{"formula": "HfPt3Se6Te2", "sg": "P3m1", "xc": "rev-vdW-DF2", "conventional cell volume (12 atoms) [Å³]": 277.5}
{"formula": "lithium copper mercury iodide LiCuHgI4", "sg": "P222", "xc": "GGA-PBEsol", "conventional cell volume [Å³]": 226.0, "number of atoms in the cell": 7}